First-principles data

orthorhombic Cs$_{2}$KCoF$_{6}$ in Immm, orthorhombic was studied in r2SCAN+U, where its highest phonon frequency equals 526 cm-1, its highest longitudinal phonon frequency at gamma equals 526 cm-1, its mean phonon frequency equals 198 cm-1, its Debye temperature of the mean phonon frequency equals 379 K, its widest phonon gap equals 65 cm-1 and its zero point energy equals 36.8 meV/atom.